First-principles data

DFT (r2SCAN) predicts that TiNiZn (P-62m) has an unscreened plasma energy of the conduction electrons of 2.99 eV, a smallest eigenvalue of the unscreened plasma frequency tensor of 2.19 eV, a ħω of the lowest plasmon of 14.60 eV, a solar absorptance αs (opaque) of 41 %, a daylight transmission at 10 nm thickness of 17 % and a width of the energy range where the principal components of Re ε differ in sign of 0.00 eV.

DFT (r2SCAN) gives Ga2PtMgCa (Imm2, No. 44) an unscreened plasma energy of the conduction electrons of 5.82 eV, a smallest eigenvalue of the unscreened plasma frequency tensor of 5.14 eV, a ħω of the lowest plasmon of 12.35 eV, a localized surface plasmon resonance quality factor −ε1/ε2 at 633 nm of 0.51, a solar absorptance αs (opaque) of 33 % and a daylight transmission at 10 nm thickness of 28 %.

DFT (r2SCAN) gives SnIn2Mg5 (Immm, No. 71) an unscreened plasma energy of the conduction electrons of 7.35 eV, a smallest eigenvalue of the unscreened plasma frequency tensor of 7.18 eV, a ħω of the lowest plasmon of 11.89 eV, a localized surface plasmon resonance quality factor −ε1/ε2 at 633 nm of 1.1, a solar absorptance αs (opaque) of 20 % and a daylight transmission at 10 nm thickness of 14 %.

DFT (r2SCAN) gives RhNi2Sc8 (C2/m, No. 12) an unscreened plasma energy of the conduction electrons of 1.81 eV, a smallest eigenvalue of the unscreened plasma frequency tensor of 1.38 eV, a ħω of the lowest plasmon of 13.02 eV, a solar absorptance αs (opaque) of 48 %, a daylight transmission at 10 nm thickness of 29 % and a width of the energy range where the principal components of Re ε differ in sign of 0.00 eV.

DFT (r2SCAN) predicts that Al2ZnPd9 (P4/mmm, No. 123) has an unscreened plasma energy of the conduction electrons of 5.31 eV, a smallest eigenvalue of the unscreened plasma frequency tensor of 5.06 eV, a localized surface plasmon resonance quality factor −ε1/ε2 at 633 nm of 0.08, a solar absorptance αs (opaque) of 35 %, a daylight transmission at 10 nm thickness of 17 % and a width of the energy range where the principal components of Re ε differ in sign of 0.00 eV.

DFT (r2SCAN) gives Ca2La3Ni2 (C2/m) an unscreened plasma energy of the conduction electrons of 2.22 eV, a smallest eigenvalue of the unscreened plasma frequency tensor of 1.74 eV, a ħω of the lowest plasmon of 10.44 eV, a localized surface plasmon resonance quality factor −ε1/ε2 at 633 nm of 0.37, a solar absorptance αs (opaque) of 39 % and a daylight transmission at 10 nm thickness of 30 %.

DFT (r2SCAN) predicts that GaCuZr (P63/mmc, No. 194) has an unscreened plasma energy of the conduction electrons of 4.47 eV, a smallest eigenvalue of the unscreened plasma frequency tensor of 4.39 eV, a solar absorptance αs (opaque) of 50 %, a daylight transmission at 10 nm thickness of 35 % and a mean imaginary dielectric constant ε₂ due to interband transitions at wavelengths of 800 to 2500 nm of 16.

DFT (r2SCAN) gives Hf3InCN (P-3m1) an unscreened plasma energy of the conduction electrons of 2.99 eV, a smallest eigenvalue of the unscreened plasma frequency tensor of 1.47 eV, a ħω of the lowest plasmon of 15.52 eV, a solar absorptance αs (opaque) of 45 %, a daylight transmission at 10 nm thickness of 24 % and a width of the energy range where the principal components of Re ε differ in sign of 0.00 eV.